First-principles data

formula	space group	functional	result
BiPb	P-6m2, No. 187	GGA-PBE	cell volume V 63.77 Å³; number of atoms in the cell 2
Zn6S2Te3Se	Cm	HSE06	volume of the conventional unit cell (Z = 2) 597.7 Å³
TaTi6Zr	Amm2, No. 38	r2SCAN+SOC	unit cell volume 289.0 Å³; number of formula units Z 2; volume per atom 18.06 Å³
anyuiite (AuPb2)	-	r²SCAN	unit cell volume 315.0 Å³; number of formula units Z 4
Ca3O12Sc2Ti3	R3, No. 146	r²SCAN	volume of the conventional unit cell (hexagonal axes) 716.4 Å³; number of atoms in the cell 60; volume per atom 11.94 Å³
GeK2Se2	P21/m, No. 11	r2SCAN+rVV10	cell volume V 302.0 Å³; number of formula units Z 2; volume per atom 30.20 Å³
VB4	Immm	r²SCAN	volume of the conventional unit cell (Z = 2) 78.30 Å³
AsB2Mo4V	I4/mcm, No. 140	r2SCAN+rVV10	volume of the unit cell (Z = 4) 396.8 Å³
CaRh2SrZn	Imm2, No. 44	r²SCAN	unit cell volume 212.2 Å³; number of atoms in the cell 10
Sn7S5Se2	R-3m	GGA-PBEsol	unit-cell volume (hexagonal axes, 42 atoms) 1024 Å³
AgNS2	Imm2	PBE+D3(BJ)	volume of the unit cell (8 atoms) 140.1 Å³; volume per atom 17.52 Å³
Cu2P2Zr	P-3m1, No. 164	GGA-PBEsol	unit cell volume (5 atoms) 75.23 Å³